When 1L-WSSe (S side down) in contact with TaSe2 is calculated with r2SCAN+rVV10, the unrelaxed work of separation W_sep is 0.297 J m⁻², the equilibrium interlayer distance deq is 3.361 Å, the work function Φ of the contact is 5.588 eV and the vacuum level change (sheet-covered minus bare surface) is -0.878 eV. We ran DFT-r2SCAN on Hg6S3Se2Te (space group R3m) and found that its theoretical band-gap energy is 0.0 eV. We ran DFT-r2SCAN on Hf3Ge (space group P42/n) (T = 300 K) and found that its cubic anharmonicity of the forces at classical thermal amplitudes as a percentage of the harmonic term is 13, its percentage of the inverse lifetime of heat-carrying phonons due to four-phonon collisions is 9 and its percentage of κ_lat carried by phonon coherences is 9. When a H_i center in barium metatantalate (space group P-31m) is calculated with r2SCAN with HSE06 band edges, the transition level (+/−) above Ev is 4.06 eV and the transition level (+/−) below Ec is 1.87 eV. When WCr2PtC (space group P4/mmm) (under biaxial strain of +1% in the (001) plane, other dimensions fixed) is calculated with HISS (remark: doubtful), the total energy per atom referenced to zero strain is 2.722 meV per atom and the half-trace of the in-plane stress tensor (compression negative) is 4.481 GPa. When MgPdTe (space group Pnma) is calculated with DFT-r2SCAN, the magnitude of the Pd quadrupole coupling constant is 63.4 MHz, the highest nuclear quadrupole resonance frequency of palladium is 17.8 MHz, the Vzz(Te) is 24.1 ×10²¹ V/m² and the electric field gradient asymmetry η at the tellurium nucleus is 0.79. We ran DFT-HSE06 on Hf2ON2 (space group P1) and found that its theoretical min. direct gap is 3.27 eV, its theoretical SOC-corrected band gap is 3.11 eV and its theoretical Eg^dir (with SOC) is 3.26 eV. When the (V_Si + O_i) complex in β-silicon nitride is calculated with DFT-HSE06 (remark: v_Si–O_i(0) can rearrange into a lower defect; v_Si–O_i(-1) can rearrange into a lower defect; v_Si–O_i can rearrange into a lower defect), the acceptor level (0/−) above Ev is 1.43 eV and the acceptor level (0/−) below Ec is 4.35 eV. We ran rVV10 on Ge3S2Se4 (space group P-3m1) and found that its lowest zone-center optical phonon frequency (negative if imaginary) is 19.63 cm-1. We ran r2SCAN+U shifted to the HSE06 gap on U2Cm3O10 (space group Cm) and found that its theoretical absorption threshold measured from the band-gap energy is 0.24 eV, its E_onset (direct absorption, α = 10/μm) is 2.50 eV, its linear absorption coefficient (direct transitions, 589 nm) is 0.00 per μm and its maximum theoretical PV efficiency for a 0.5-micrometer-thick absorber (direct absorption only) is 12.9 %. We ran DFT-PBEsol on Mo2Pb3Sb (space group Fmm2) (on the lattice of Mo2Sn3Sb) and found that its lowest zone-center optical phonon frequency (negative if imaginary) is 70.83 cm-1. We ran r2SCAN+rVV10 on Bi2InTe4 (space group R-3m) and found that its Drude plasma frequency is 2.53 eV, its root-mean-square Fermi velocity is 4.17 ×10⁵ m/s, its ρλ is 33.5 ×10⁻¹⁶ Ω m², its lowest plasma frequency ωp is 2.29 eV, its ωp,max is 2.94 eV and its ρ0λ along the best axis is 24.8 ×10⁻¹⁶ Ω m².